When K2AuAs (space group No. 15) is calculated with r2SCAN meta-GGA, the net moment per formula unit is 0.00 μB.

When BaPbScTaO6 (space group No. 160) is calculated with r2SCAN meta-GGA, the net moment per formula unit is 0.00 μB.

We ran HSE06 hybrid DFT on K2SrAs6 (space group No. 205) and found that its net moment per formula unit is 0.00 μB.

We ran r2SCAN meta-GGA on YbZn2 (space group No. 74) and found that its net moment per formula unit is 0.00 μB.